RbBi2 [Fd-3m] by DFT (r2SCAN) => V/N 37 Å^3/atom
CaNiSb₂ [P4/nmm], V_Ca⁰, 32-atom cell, chemical potentials of the pure elements by DFT (LDA) (remark: doubtful: it includes the strain energy of another functional's geometry) => formation enthalpy 3.5 eV
LuCu₆O₈I [Fm3̄m] by DFT (r2SCAN) => lutetium 5d occupation number per atom 1.1, band center ε_5d − E_F of occupied Lu states -4.79 eV, lutetium 4f occupation number per atom 14, band center ε_4f − E_F of occupied Lu states -2.64 eV, copper 3d occupation number per atom 9.2, band center ε_3d − E_F of occupied Cu states -3.14 eV
Y₄O₄S₃ [Amm2] by DFT (r2SCAN) => powder SHG coefficient 4.42 pm/V, maximum second-order NLO coefficient d for co-polarized fundamental and SH waves 7.72 pm/V, Miller's delta 0.049 pm/V